{"formula": "L21 Fe₂VAl", "case": "temperature: 300, mass of: Al, mass: 69.7", "xc": "Boltzmann equation in PET-MAD, on a structure that the potential relaxed and DFT didn't, with Al's mass set to 69.7", "off-diagonal share of the phonon thermal conductivity at 300 K (BTE, machine-learned force field, mass of one atomic species changed) [%]": 0.00, "four-phonon scattering fraction for heat-carrying phonons at 300 K (BTE, MLIP, one element's mass changed) [%]": 12.0, "mean free path Λ_50 at which the normalized cumulative κ_lat reaches 0.5 (BTE with an ML potential, one element's mass modified, T = 300 K) [nm]": 53.2, "phonon BTE thermal conductivity in the a direction at 300 K from an ML potential with a modified mass for one atomic species [W/m-K]": 58.96, "κ_L along b at 300 K (BTE, MLIP, one element's mass modified) [W/m-K]": 58.96, "phonon thermal conductivity in the c direction at 300 K from the Boltzmann transport equation using a machine-learned interatomic potential, with one element's mass altered [W/m-K]": 58.96}